{"compound": "Y2PbTe4", "space_group": "P2/m", "method": "G0W0 from r2SCAN (with r2SCAN's spin-orbit coupling added)", "calculated spin-orbit-corrected G0W0 minimum direct gap [eV]": 1.84, "calculated energy of the minimum direct gap above Eg in G₀W₀ with SO coupling [eV]": 0.10}
{"compound": "lithium indium diselenide (LiInSe2)", "space_group": "R-3m", "method": "G0W0 from r2SCAN (with r2SCAN's spin-orbit coupling added)", "calculated spin-orbit-corrected G0W0 minimum direct gap [eV]": 2.16, "calculated energy of the minimum direct gap above Eg in G₀W₀ with SO coupling [eV]": 0.23}
{"compound": "IrTe6Cl3", "space_group": "R-3c", "method": "G0W0 from r2SCAN (with r2SCAN's spin-orbit coupling added)", "calculated spin-orbit-corrected G0W0 minimum direct gap [eV]": 1.76, "calculated energy of the minimum direct gap above Eg in G₀W₀ with SO coupling [eV]": 0.23}
{"compound": "Ga2Mg3As4", "space_group": "C2", "method": "G0W0 from r2SCAN (with r2SCAN's spin-orbit coupling added)", "calculated spin-orbit-corrected G0W0 minimum direct gap [eV]": 1.77, "calculated energy of the minimum direct gap above Eg in G₀W₀ with SO coupling [eV]": 0.00}